First-principles data

Task: estimate the DFT (r2SCAN) result for SmPdTl [P$\bar{6}$2m, no. 189] (remark: 4f levels left out).
Answer: calculated band gap with spin-orbit coupling 0.00 eV